{"compound": "orthorhombic KCuO2 (potassium cuprate(III))", "space_group": "Pmmm", "system": "temperature: 300", "method": "HSE06", "κL along c at 300 K (HSE06, phonon BTE) [W m⁻¹ K⁻¹]": 2.61}